Simulation summary

* orthorhombic NaFe₃Si₂ (Imma): DFT (PBE) volume of the unit cell (24 atoms) 337.7 Å³
* orthorhombic NaIn₂I₃ (Immm): DFT (PBEsol) unit cell volume (12 atoms) 450.5 Å³, volume per atom 37.54 Å³
* trigonal PbCdSSe (P3m1): DFT (PBEsol) volume of the unit cell 98.16 Å³, number of atoms in the cell 4
* trigonal KSrScCl₆ (P3̄1c): r2SCAN+rVV10 volume of the unit cell 541.4 Å³, number of formula units Z 2
* monoclinic Fe₄Co (C2/c): DFT (PBEsol) volume of the conventional unit cell 196.4 Å³, number of atoms in the cell 20
* monoclinic AgTcBr₅ (C2/c): r2SCAN+rVV10 unit cell volume (Z = 4) 839.7 Å³
* triclinic Cr₄Al₁₁ (P1̄): MACE-MPA-0 (machine-learned potential) volume of the conventional unit cell 220.2 Å³, number of formula units Z 1, volume per atom 14.68 Å³
* monoclinic In₂AlGaAs₃Sb (Pm): DFT (PBEsol) conventional cell volume (8 atoms) 215.0 Å³, volume per atom 26.87 Å³